DFT results

## Ba2AcNpS6 (P2_1/c, no. 14)
r²SCAN+rVV10 results
cell volume V (20 atoms): 590.0 Å³